Simulation summary

compound  symmetry  case  functional  longest distance from Sb to its first shell of neighbours [Å]  mean transverse strain [%]
NaSbO3  Cmcm  -1% uniaxial strain along [010]  r2SCAN  1.983  0.205